Computed values

TaNi₃(010)/InP(110) by r2SCAN+rVV10 (remark: this method failed a lab check: work of separation) -> interfacial work of separation 3.11 J/m^2
Ti2Co3Si (P63/mmc), (10-10) surface, 12.4 Å film by r2SCAN+rVV10 -> electron work function 4.30 eV
Sc4BBi2 (I4/mmm) by DFT (r2SCAN) -> unscreened Drude plasma energy 2.20 eV, smallest principal Drude plasma energy ħω_p 2.00 eV, lowest plasmon energy 14.65 eV, solar absorptivity of the opaque material 55 %, luminous transmittance of a 10 nm thick film 34 %, width of the energy range where the principal components of Re ε differ in sign 0.00 eV
Hf₂PtS₆ (#164) by PET-OMat-S+D3(BJ) (machine-learned potential) -> minimum optical phonon frequency ω_min at the Γ point (imaginary modes negative) 25.58 1/cm